Simulation summary

At the HSE level, SiGe5 (P-4m2) shows a unit cell volume (Z = 2) of 269.0 Å³.
At the r²SCAN level, Mg₂Ru₃O₈ (C2/m, No. 12) shows a unit cell volume (Z = 2) of 283.3 Å³.
According to r²SCAN+D3(BJ)-ATM, CaMg2CdO4 (Cmmm) has a unit cell volume (16 atoms) of 185.0 Å³.
At the GGA-PBEsol level, dichromium carbide (Cr₂C) (Fddd, No. 70) shows a unit cell volume of 417.1 Å³, a number of formula units Z of 16 and a volume per atom of 8.690 Å³.
At the r²SCAN+rVV10 level, LiScS2 (Pmmn) shows a unit cell volume of 142.5 Å³, a number of formula units Z of 2 and a volume per atom of 17.81 Å³.
At the GGA-PBE level, ordered Ga₀.₂₅Al₀.₇₅N (I4̄2m, No. 121) shows a unit cell volume (16 atoms) of 174.7 Å³ and a volume per atom of 10.92 Å³.
At the r²SCAN+rVV10 level, ordered FeSe₀.₅S₀.₅ (P4mm, No. 99) shows a unit cell volume (4 atoms) of 78.60 Å³.
According to GGA-PBEsol, CaZrCo₂ (P4/mmm, No. 123) has a unit cell volume (4 atoms) of 67.29 Å³.
At the r²SCAN level, Cu3Ag (R-3m) shows a unit cell volume (hexagonal axes) of 313.9 Å³ and a number of formula units Z of 6.
At the SevenNet-l3i5 (machine-learned potential) level, BaNCTeCl (P2₁/m, No. 11) shows a unit cell volume of 284.1 Å³, a number of atoms in the cell of 10 and a volume per atom of 28.41 Å³.
At the r²SCAN level, Ag4Tl4S6TeSe (P1) shows a unit cell volume of 434.1 Å³, a number of formula units Z of 1 and a volume per atom of 27.13 Å³.
According to HSE, calcium silicon nitride (CaSiN₂) (Pca2₁, No. 29) has a unit cell volume of 195.4 Å³ and a number of atoms in the cell of 16.
According to r²SCAN+rVV10, KBe₂(BO₃)Cl₂ (R32, No. 155) has a unit cell volume (hexagonal axes, Z = 3) of 436.3 Å³ and a volume per atom of 16.16 Å³.
According to r²SCAN, AuBiS2 (R-3m) has a unit cell volume (hexagonal axes, Z = 3) of 260.7 Å³.
According to r²SCAN, PtZn₇Ag (Fmm2, No. 42) has a unit cell volume (36 atoms) of 517.8 Å³.
According to r²SCAN+rVV10, LaScS₃ (Pnma, No. 62) has a unit cell volume (20 atoms) of 452.2 Å³.
At the optB86b-vdW level, D024 HfPd₃ (P6₃/mmc, No. 194) shows a unit cell volume of 251.8 Å³ and a number of formula units Z of 4.
At the r²SCAN+rVV10 level, CuMg₃AlTe₅ (P2₁, No. 4) shows a unit cell volume of 615.6 Å³, a number of atoms in the cell of 20 and a volume per atom of 30.78 Å³.
According to r²SCAN+rVV10, Heusler Pd2ZrAl (Fm-3m) has a unit cell volume of 262.6 Å³ and a number of atoms in the cell of 16.
According to r²SCAN, (NH4)6Sb4(SO4)3F12 (P3) has a unit cell volume of 1883 Å³ and a number of atoms in the cell of 183.
According to r²SCAN, tungsten tetraboride (WB₄) (P6₃/mmc, No. 194) has a unit cell volume (Z = 2) of 82.56 Å³.
According to GGA-PBEsol, PbGeSi (Cm) has a unit cell volume (24 atoms) of 645.8 Å³ and a volume per atom of 26.91 Å³.
According to EAM (force field), AgCu₃Al₃ (R3m, No. 160) has a unit cell volume (hexagonal axes) of 312.4 Å³ and a number of atoms in the cell of 21.
According to r²SCAN+rVV10, K2TaNbO4 (Pmma) has a unit cell volume of 199.4 Å³, a number of atoms in the cell of 16 and a volume per atom of 12.46 Å³.